Computed values

r2SCAN meta-GGA predicts that Sc4Pd3Sn in R-3m has a ħω_p of 4.21 eV, a square root of the mean-square Fermi velocity of 4.47 ×10⁵ m/s, a ρ<sub>0λ</sub> product of 12.9 ×10⁻¹⁶ Ω m², a ħω_p,min of 3.68 eV, a largest principal plasma frequency of 4.46 eV and a ρλ along the most favorable axis of 11.6 ×10⁻¹⁶ Ω m².
r²SCAN+U gives CaTi2O(PO4)2 in Pnma a depth of the other spin channel's band edge below the valence band maximum of 3.19 eV and a conduction band edge splitting ΔE<sub>c</sub> between spin channels of 0.61 eV.
AM05 predicts that Ti3AlCo4 in Im-3m (remark: doubtful: it includes the strain energy of another functional's geometry) has a ΔE<sub>mix</sub> vs. Pm-3m TiCo and Pm-3m AlCo of -34.06 meV atom⁻¹.
GGA-PBEsol predicts that Hf<sub>2</sub>CrMn<sub>3</sub> in R-3m has a DOS within ~0.2 eV of E<sub>F</sub> of 0.971 states/eV per atom, a spin polarization around the Fermi energy of 34.53 %, a Hill shear modulus of 67.41 GPa, a Young's modulus E in the Hill approximation of 181.7 GPa, an elastic stiffness coefficient c<sub>11</sub> of 283.8 GPa and an elastic stiffness coefficient c<sub>12</sub> of 139.6 GPa.
r2SCAN meta-GGA predicts that Np2Ir3Zn in R-3m has a n(Np 6d) per atom summed over filled states of 2.6, a centre of gravity of the occupied Np 6d states with respect to the Fermi energy of -3.13 eV, a n(Np 5f) per atom summed over filled states of 4.1, a centre of gravity of the occupied Np 5f states with respect to the Fermi energy of -1.05 eV, a n(Ir 5d) per atom summed over filled states of 8.0 and a centre of gravity of the occupied Ir 5d states with respect to the Fermi energy of -2.91 eV.
r2SCAN meta-GGA predicts that Ni<sub>2</sub>IrPdAl<sub>4</sub> in R-3m has a shear elastic modulus of 74.2 GPa, a modulus of elasticity of 197 GPa, a Poisson's ratio σ of 0.33, a theoretical density of 8.43 g cm⁻³, a hydrostatic bulk modulus of 189 GPa and an elastic anisotropy index Aᵁ of 1.5.
r²SCAN+rVV10 predicts that trigonal SrMg<sub>2</sub>Sb<sub>2</sub>(0001)/triclinic HfZrO<sub>4</sub>(110) [baddeleyite (110)] has a work per unit area to separate the interface into two free surfaces of 1.19 J/m2, a d<sub>min</sub> (film–substrate) of 1.93 Å and an interface dipole potential of 0.96 eV.
r2SCAN meta-GGA gives AcAlSeO<sub>6</sub> in P312 an in-plane electron effective mass m*<sub>ab</sub> of 0.64 m0 and an electron m* (∥ c) of 0.60 m0.
r²SCAN+rVV10 predicts that CaYb(CN<sub>2</sub>)I<sub>2</sub> in Cm has a ΔH<sub>f</sub> of -1.34 eV/atom.
r2SCAN meta-GGA predicts that AgHgPO<sub>4</sub> in Fdd2 has a nearest-neighbour bond length d(P–O) of 1.53 Å, a nearest-neighbour bond length d(Hg–O) of 2.15 Å and a nearest-neighbour bond length d(Ag–O) of 2.21 Å.
r²SCAN with HSE06 band edges gives Fe<sub>In</sub> in In<sub>2</sub>AlN<sub>3</sub> in Cmc2<sub>1</sub> (reservoirs: phases into which the host would decompose) an E<sub>f</sub>(q = 0, E<sub>F</sub> = E<sub>VBM</sub>) of 0.72 eV and an E<sub>f</sub>(q = -1, E<sub>F</sub> = E<sub>VBM</sub>) of 3.63 eV.
r²SCAN+rVV10 predicts that SrPrCuSe<sub>3</sub> in Pnma has a V/N of 25.7 Å^3/atom.
r2SCAN meta-GGA gives CaLa<sub>4</sub>Cu<sub>6</sub>S<sub>10</sub> in P-1 an electron effective mass for density of states calculations of 2.5 m0, a 300 K effective density of conduction-band states N<sub>C</sub> of 1e+20 cm^-3, an energy separation to the next conduction band of 0.04 eV, a m<sub>h</sub>* of 0.99 m0, a m*<sub>DOS</sub>,h of 1.1 m0 and an effective DOS N<sub>v</sub> (T = 300 K) of 2.9e+19 cm^-3.
HSE06 hybrid DFT gives Ar<sub>i</sub> diffusion in wurtzite GaN in P6<sub>3</sub>mc (net charge 0) a migration energy in the (0 0 1) plane of 1.17 eV.
r2SCAN meta-GGA predicts that RuHfLi4O6 in C2 has a cohesive energy E<sub>c</sub> including the spin-orbit interaction of 5.29 eV/atom.
r2SCAN meta-GGA gives CuV<sub>2</sub>Se<sub>2</sub>S<sub>2</sub> in F-43m a nearest-neighbour bond length d(Cu–S) of 2.24 Å, a nearest-neighbour bond length d(Cu–Se) of 2.34 Å and a nearest-neighbour bond length d(V–S) of 2.36 Å.
HSE06 + spin-orbit coupling gives electrons in ZrSe5 in Cmcm a maximum S²σ/τ at 300 K for abs(S) ≥ 100 μV/K of 15 ×10¹⁰ W/(m K² s) and a maximum S²σ/τ at 600 K for abs(S) ≥ 100 μV/K of 42 ×10¹⁰ W/(m K² s).
r²SCAN+rVV10 gives SrH<sub>2</sub>Cl<sub>2</sub> in C2/m an electron effective mass m<sub>e</sub>* along the b direction of 0.88 m0, an effective mass m<sub>n</sub>* for electrons 5° away from the a axis of 1.4 m0 and an effective mass of electrons at an angle of 5° to the normal of the ab plane of 3.7 m0.
r²SCAN+rVV10 with HSE06 band edges gives α-Cr<sub>2</sub>O<sub>3</sub>(01-12) covered by cubic Cu<sub>3</sub>NbS<sub>4</sub>(110) a valence-band edge of Cu<sub>3</sub>NbS<sub>4</sub> above that of Cr<sub>2</sub>O<sub>3</sub> of 1.30 eV and a conduction-band edge of Cu<sub>3</sub>NbS<sub>4</sub> above that of Cr<sub>2</sub>O<sub>3</sub> of -0.667 eV.
PET-OMAD-S (machine-learned potential) gives K<sub>2</sub>Cd<sub>2</sub>SSe<sub>2</sub> in C2/m a min. optical phonon freq. at Γ (imag. as negative) of 31.37 cm^-1.
r2SCAN meta-GGA gives Be<sub>3</sub>Al<sub>2</sub>Si<sub>6</sub>O<sub>18</sub> in P6/mcc a ΔH<sub>f</sub> of -3.08 eV/atom. Experiment gives it a formation enthalpy of -9007 kJ/mol, or -3.2188 eV/atom (beryl, 298 K).
r²SCAN+rVV10 predicts that SrReCl<sub>6</sub> in R-3 has a magnitude of the Re spin magnetic moment with spin-orbit coupling of 1.77 μB.
r2SCAN meta-GGA gives Ca3LaAu4 in Im-3m a wavelength of the reflectance dip of 480 nm and a dip reflectance of 24 %.
HSE06 hybrid DFT gives H<sub>i</sub> in CaZrGeO<sub>5</sub> in P-1 a (-/+) CTL above the VBM of 4.44 eV and a (-/+) CTL below the CBM of 1.22 eV.